DFT results

With HSE06 with r²SCAN's spin-orbit shift, we obtain for Bi2Se3 on HfS2 a theoretical band gap Eg of HfS2 of 2.01 eV and a theoretical band gap Eg of Bi2Se3 of 0.915 eV.

Calculations on the 2D heterostructure Cu2WS4/GaGeTe with HSE06 with r²SCAN's spin-orbit shift yield a theoretical band gap Eg of GaGeTe of 1.585 eV and a theoretical band gap Eg of Cu2WS4 of 2.485 eV.

Calculations on ZrNI on ZrSe2 with HSE06 with r²SCAN's spin-orbit shift yield a theoretical band gap Eg of ZrSe2 of 1.08 eV and a theoretical band gap Eg of ZrNI of 1.17 eV.

Calculations on the 2D heterostructure LaOCl/ZrS2 with HSE06 with r²SCAN's spin-orbit shift yield a theoretical band gap Eg of ZrS2 of 1.98 eV and a theoretical band gap Eg of LaOCl of 5.90 eV.

With HSE06 with r²SCAN's spin-orbit shift, we obtain for the 2D heterostructure PtO2/WTe2 (remark: unreliable, as it has next to no gap) a theoretical band gap Eg of WTe2 of 1.14 eV and a theoretical band gap Eg of PtO2 of 3.43 eV.

Calculations on the 2D heterostructure WSe2/HfNCl with HSE06 with r²SCAN's spin-orbit shift yield a theoretical band gap Eg of HfNCl of 3.373 eV and a theoretical band gap Eg of WSe2 of 1.720 eV.

Calculations on the 2D heterostructure CaFI/In2Se3-tet with HSE06 with r²SCAN's spin-orbit shift yield a theoretical band gap Eg of In2Se3-tet of 1.50 eV and a theoretical band gap Eg of CaFI of 5.25 eV.

Calculations on the 2D heterostructure MoSTe/BiTeCl with HSE06 with r²SCAN's spin-orbit shift (remark: unreliable, as it has next to no gap) yield a theoretical band gap Eg of BiTeCl of 1.54 eV and a theoretical band gap Eg of MoSTe of 1.49 eV.

With HSE06 with r²SCAN's spin-orbit shift, we obtain for the 2D heterostructure CdI2/PtO2 a theoretical band gap Eg of PtO2 of 3.43 eV and a theoretical band gap Eg of CdI2 of 3.12 eV.

Calculations on the 2D heterostructure ZrSe2/WSSe with HSE06 with r²SCAN's spin-orbit shift yield a theoretical band gap Eg of WSSe of 1.90 eV and a theoretical band gap Eg of ZrSe2 of 1.08 eV.

Calculations on the 2D heterostructure YOI/SnS2 with HSE06 with r²SCAN's spin-orbit shift yield a theoretical band gap Eg of SnS2 of 2.46 eV and a theoretical band gap Eg of YOI of 4.44 eV.

With HSE06 with r²SCAN's spin-orbit shift, we obtain for the 2D heterostructure WSTe/MoSe2 a theoretical band gap Eg of MoSe2 of 1.795 eV and a theoretical band gap Eg of WSTe of 1.649 eV.

With HSE06 with r²SCAN's spin-orbit shift, we obtain for the 2D heterostructure WS2/PtTe2 a theoretical band gap Eg of PtTe2 of 0.646 eV and a theoretical band gap Eg of WS2 of 2.044 eV.

Calculations on MoSSe on PtSeS with HSE06 with r²SCAN's spin-orbit shift yield a theoretical band gap Eg of PtSeS of 2.11 eV and a theoretical band gap Eg of MoSSe of 1.94 eV.